Calculated properties

| formula | space group | case | theory | remark | result |
|---|---|---|---|---|---|
| Cu2Zr | Cmcm | - | r2SCAN | - | energy above hull (E_hull) 66 meV per atom; cohesive energy (E_coh) 4.61 eV per atom; DOS(E_F) 0.28 per eV per atom; unrenormalized Sommerfeld coefficient γ_0 2.01 mJ/(mol K²); density ρ 7.96 g/cm³ |
| RhTaCa | P4/nmm | - | r2SCAN | - | energy above hull (E_hull) 70 meV per atom; cohesive energy (E_coh) 5.49 eV per atom; DOS(E_F) 0.56 per eV per atom; unrenormalized Sommerfeld coefficient γ_0 3.99 mJ/(mol K²); density ρ 7.70 g/cm³; formation energy E_f calculated with spin–orbit coupling (SOC) -0.330 eV per atom |
| PtRbTeO6 | P312 | - | r2SCAN | - | energy above hull (E_hull) 40 meV per atom; cohesive energy (E_coh) 3.89 eV per atom; DOS(E_F) 0.11 per eV per atom; unrenormalized Sommerfeld coefficient γ_0 2.25 mJ/(mol K²); density ρ 5.55 g/cm³; formation energy E_f calculated with spin–orbit coupling (SOC) -1.039 eV per atom |
| In2Ag9Ca | R-3m | - | r2SCAN | - | energy above hull (E_hull) 78 meV per atom; cohesive energy (E_coh) 2.80 eV per atom; DOS(E_F) 0.29 per eV per atom; unrenormalized Sommerfeld coefficient γ_0 8.2 mJ/(mol K²); density ρ 8.48 g/cm³ |
| In4Au3Ca2Ge2 | Cmmm | - | r2SCAN | - | energy above hull (E_hull) 28 meV per atom; cohesive energy (E_coh) 3.40 eV per atom; DOS(E_F) 0.36 per eV per atom; unrenormalized Sommerfeld coefficient γ_0 9.2 mJ/(mol K²); density ρ 8.21 g/cm³; formation energy E_f calculated with spin–orbit coupling (SOC) -0.528 eV per atom |
| ZnIr2Rh5 | I4/mmm | - | r2SCAN | - | energy above hull (E_hull) 46 meV per atom; cohesive energy (E_coh) 5.45 eV per atom; DOS(E_F) 1.07 per eV per atom; unrenormalized Sommerfeld coefficient γ_0 20.16 mJ/(mol K²); density ρ 14.46 g/cm³; formation energy E_f calculated with spin–orbit coupling (SOC) -0.090 eV per atom |
| Fe5Ir7 | Cmmm | - | PBEsol+DMFT | not the ground state | electronic specific-heat coefficient γ 115.42 mJ/(mol K²) |
| RuWB4 | P-6m2 | (11-20) facet, 5.8 Å thick | PBEsol+DMFT | - | electronic specific-heat coefficient γ 6.894 mJ/(mol K²) |
| Pu2Cs3Br7 | Cmmm | - | r2SCAN+rVV10 | - | energy above hull (E_hull) 55 meV per atom; cohesive energy (E_coh) 3.57 eV per atom; DOS(E_F) 0.11 per eV per atom; unrenormalized Sommerfeld coefficient γ_0 3.1 mJ/(mol K²); density ρ 5.04 g/cm³; formation energy E_f calculated with spin–orbit coupling (SOC) -1.838 eV per atom |
| MgY4 | R-3m | - | r2SCAN | - | energy above hull (E_hull) 74 meV per atom; cohesive energy (E_coh) 3.61 eV per atom; DOS(E_F) 0.79 per eV per atom; unrenormalized Sommerfeld coefficient γ_0 9.25 mJ/(mol K²); density ρ 3.98 g/cm³ |
| InHfIr2 | I4/mmm | - | ab initio molecular dynamics (r2SCAN, at a learned potential's melting point) | - | enthalpy of fusion from ab initio molecular dynamics 128.8 kJ/mol; relative volume change upon fusion 10.5 %; volume of the solid at the calculated melting point from ab initio molecular dynamics 17.75 Å^3/atom; DFT-MD liquid density ρ_L at the computed T_m 14.34 g/cm³; mean atomic D_liq at the calculated T_m (ab initio MD) 0.5 10⁻⁵ cm²/s; liquid-phase Fermi-level DOS from first-principles molecular dynamics at the computed melting point 0.61 per eV and atom |
| Rh7Yb4Sb6 | Im-3m | - | r2SCAN | - | energy above hull (E_hull) 0.0 meV per atom; cohesive energy (E_coh) 4.51 eV per atom; DOS(E_F) 1.44 per eV per atom; unrenormalized Sommerfeld coefficient γ_0 57.5 mJ/(mol K²); density ρ 10.74 g/cm³; formation energy E_f calculated with spin–orbit coupling (SOC) -0.900 eV per atom |